Simulation summary

- Y3CBi (space group P4/mbm), (100) surface, 10.3 Å film: hybrid DFT (HSE06) calculated bandgap 0.00 eV
- V$_{2}$WN$_{3}$ (space group No. 143), -1% (0001) biaxial strain: LAK calculated bandgap 0.00 eV